DFT results

Rh2Pt [Fddd]
functional: PBEsol
ΔH_f: 0.0 eV/atom

AsCl₂F [No. 19]
functional: r2SCAN+rVV10
ΔH_f: -1.3 eV/atom

Li₃AlICl₅ [No. 146]
functional: r2SCAN+rVV10
ΔH_f: -1.8 eV/atom

beryllium telluride [No. 216]
functional: r2SCAN+rVV10
ΔH_f: -0.5 eV/atom

LuRu₂Si₂ [No. 139]
functional: r2SCAN
ΔH_f: -0.9 eV/atom

Sc₃AsSe₂I₂ [No. 71]
functional: HSE06+D3
ΔH_f: -1.7 eV/atom

Li2AuIn [F-43m]
functional: r2SCAN
ΔH_f: -0.5 eV/atom

PuPdB2 [Pnma]
functional: PBE
ΔH_f: -0.3 eV/atom

cubic perovskite CsMgCl3 [Pm-3m]
functional: r2SCAN+rVV10
ΔH_f: -2.3 eV/atom

CrGeVAsO₈ [No. 44]
functional: r2SCAN
ΔH_f: -2.0 eV/atom

K₃BiS₄ [No. 217]
functional: PBE
ΔH_f: -0.8 eV/atom

LaPt2Al [I41/amd]
functional: r2SCAN
ΔH_f: -1.2 eV/atom

TbBiTe₃ [No. 166]
functional: r2SCAN+rVV10
ΔH_f: -0.9 eV/atom

Nb₆RhGe [No. 200]
functional: PBE
ΔH_f: -0.3 eV/atom

RbHgAs [No. 194]
functional: r2SCAN+rVV10
ΔH_f: -0.4 eV/atom

W2MoC3 [P-6m2]
functional: PBE
ΔH_f: -0.2 eV/atom